Simulation summary

Task: estimate the DFT (r2SCAN) result for PtNi3Cu2 in P-3m1.
Answer: formation energy 0.0 eV/atom

Task: estimate the WC result for AgHgAlGaO4 in #187 ((2,2) superlattice) (remark: doubtful: it includes the strain energy of another functional's geometry).
Answer: formation energy -1.7 eV/atom

Task: estimate the DFT (r2SCAN) result for ZrPS in #71.
Answer: formation energy -1.5 eV/atom

Task: estimate the DFT (r2SCAN) result for RuIr6Cu in P4/mmm.
Answer: formation energy 0.0 eV/atom

Task: estimate the DFT (r2SCAN) result for AcThPO2 in P3m1.
Answer: formation energy -3.1 eV/atom

Q: What does HSE06+D3 give for Mg(OH)Cl in P63mc?
A: The formation energy is -2.0 eV/atom.
Experiment gives Mg(OH)Cl (phase not stated) a formation enthalpy of -191.3 kcal/mol (298 K).

Q: What does DFT-PBEsol give for ZrAgAu in #107?
A: The formation energy is -0.4 eV/atom.

Q: What does r2SCAN+rVV10 give for K3AgTe4 in Immm?
A: The formation energy is -0.7 eV/atom.